At the r2SCAN+rVV10 level, Pb2Ba6NF (space group Fm-3m, No. 225) shows an optical dielectric constant (real part, 633 nm) of 7.8 and an ε2 at 633 nm of 14.